First-principles data

Formula, Space group, Case, Method, Remark, Result
LuNb0.75Ta0.25O4, C2/c, random alloy, hybrid DFT (HSE06), -, calculated band gap 5.25 eV
MgMnPdPt, No. 119, -, DFT (r2SCAN), -, net magnetic moment μ 0.00 μB/atom
C22H18Cl2N2Pd, No. 2, -, SevenNet-l3i5+D3(BJ) (machine-learned potential), -, lowest zone-centre optic mode frequency (negative when imaginary) 50.68 cm-1
Tl2TiO3, Cmcm, (310) surface, DFT (r2SCAN), perhaps lowered by a distortion, γ_surf 0.20 J m-2
WCr2B4, Immm, -, DFT (r2SCAN), -, W 5d electron count per atom (filled states) 4.8; centre of gravity of the occupied W 5d states with respect to the Fermi energy -4.91 eV; Cr 3d electron count per atom (filled states) 5.1; centre of gravity of the occupied Cr 3d states with respect to the Fermi energy -2.63 eV; B 2p electron count per atom (filled states) 2.5; centre of gravity of the occupied B 2p states with respect to the Fermi energy -5.98 eV
magnesium sulphide, No. 186, -, r2SCAN shifted to the HSE06 gap, -, direct-transition absorption onset at α = 1 × 10⁴ cm⁻¹ 4.58 eV; calculated absorption onset relative to the band gap 0.05 eV; direct-transition absorption onset at α = 10 × 10⁴ cm⁻¹ 5.53 eV; α_dir(589 nm) 0.00 per μm; ideal solar cell efficiency for a 0.5 μm thick absorber with direct absorption only 0.0 %
MoN2, P63/mmc, electrons, r2SCAN with spin–orbit coupling, "The undoped crystal's own electrons and holes change the coefficient by 10 μV/K or more up to 10¹⁸ per cm³ at 900 K, and the second set's often at heavier doping and lower temperature too. Those values hang on the gap, and on giving electrons and holes the same relaxation time. r2SCAN usually makes a gap too narrow. HSE06 gives these bands a gap of 1.50 eV", absolute Seebeck coefficient S(T = 600 K) at doping level N = 1e+18 cm⁻³ -774 uV/K; absolute Seebeck coefficient S(T = 600 K) at doping level N = 1e+19 cm⁻³ -577 uV/K; absolute Seebeck coefficient S(T = 600 K) at doping level N = 1e+20 cm⁻³ -382 uV/K; absolute Seebeck coefficient S(T = 600 K) at doping level N = 1e+21 cm⁻³ -201 uV/K
Ga2Al3As3Sb2, No. 44, -, DFT-PBEsol, -, lowest zone-centre optic mode frequency (negative when imaginary) 48.85 cm-1
scheelite scandium orthovanadate, -, native vanadium interstitial, DD-RSH-CAM, further charges may be stable, (3+/5+) thermodynamic transition level above the valence band edge 1.58 eV; (3+/5+) thermodynamic transition level below the conduction band edge 3.33 eV
GeSn11, No. 157, -, hybrid DFT (HSE06), doubtful: it includes the strain energy of another functional's geometry, ΔHf 0.03 eV/atom
LaPd2Al3, No. 191, -, linear response in r2SCAN, -, electron-phonon coupling constant 0.43
SrCaSc4O8, Amm2, -, SevenNet-l3i5 (machine-learned potential), -, lowest zone-centre optic mode frequency (negative when imaginary) 83.17 cm-1
Sr8AgN2, No. 12, -, r2SCAN+rVV10, -, Ag 4d electron count per atom (filled states) 9.9; centre of gravity of the occupied Ag 4d states with respect to the Fermi energy -5.32 eV; N 2p electron count per atom (filled states) 4.9; centre of gravity of the occupied N 2p states with respect to the Fermi energy -2.05 eV
Ba6PtAu, P-31c, -, DFT (r2SCAN), -, shear modulus 7.7 GPa; Young modulus 19.5 GPa; Poisson's ratio 0.26; volumetric mass density 4.86 g/cc; bulk modulus 13.6 GPa; AU 0.18
Mg5PdSn, No. 123, -, DFT-PBEsol, -, second-order elastic constant C33 81.27 GPa; second-order elastic constant C44 38.06 GPa; Hill-averaged Poisson ratio 0.251; polycrystalline longitudinal sound velocity 4.990 km/s; transverse acoustic velocity vT in polycrystalline form 2.876 km/s; elastic Debye temperature θD 344.9 K
Cs3Rb3Zn2O5, No. 8, -, DFT (r2SCAN), -, m*_DOS (electrons) 0.42 mₑ; conduction band effective density of states Nc at 300 K 6.7e+18 cm^-3; splitting between the lowest and second-lowest conduction bands 1.56 eV; hole eff. mass 18 mₑ; mdh* 19 mₑ; 300 K effective density of valence-band states NV 2.1e+21 cm^-3